Calculated properties

Sc4Se5S in C2/m, holes | HSE06 + spin-orbit coupling | S at carrier concentration 1e+18 cm⁻³ and T = 900 K -75 μV K⁻¹ | S at carrier concentration 1e+19 cm⁻³ and T = 900 K 94 μV K⁻¹ | S at carrier concentration 1e+20 cm⁻³ and T = 900 K 238 μV K⁻¹ | S at carrier concentration 1e+21 cm⁻³ and T = 900 K 97 μV K⁻¹
AgCu2TaSe4 in P-42m, Ag_Cu center, at the allowed chemical potentials that minimize its formation energy | r2SCAN+rVV10 with HSE06 band edges | E_form at the VBM (q = 0) 0.19 eV
Li6Y(BO3)3 in P21/c | r²SCAN | b-axis hole mass mh,b 1.2 m₀ | hole effective mass at 9° from the normal to the bc plane 3.6 m₀ | hole eff. mass (9° from c) 4.5 m₀
Ag2CdSiSe4 in I-42m, Se on Si's site, in the growth that favours it most | r2SCAN+rVV10 with HSE06 band edges (remark: further charges may be stable) | energy of defect formation with the Fermi level at the gap centre 1.48 eV